Formula; Space group; Theory; Result
TlHgNbBr6; P-31c; r²SCAN+rVV10; "per-atom electron population of the occupied Tl(6s) states 1.9; Tl 6s-band center vs. VBM (occupied states) -4.76 eV; per-atom electron population of the occupied Tl(6p) states 0.8; per-atom electron population of the occupied Hg(5d) states 10; Hg 5d-band center vs. VBM (occupied states) -5.14 eV; per-atom electron population of the occupied Nb(4d) states 3.7"
La3Mg7Ge4; No. 12; r²SCAN; "per-atom electron population of the occupied La(5d) states 2.6; E_F-referenced center of mass of the occupied La 5d partial DOS -2.06 eV; per-atom electron population of the occupied La(4f) states 0.1; E_F-referenced center of mass of the occupied La 4f partial DOS -1.61 eV; per-atom electron population of the occupied Ge(4s) states 1.6; E_F-referenced center of mass of the occupied Ge 4s partial DOS -8.79 eV"